Ta2NbC3 in Ima2 by WC → unit cell volume (Z = 4) 288.2 Å³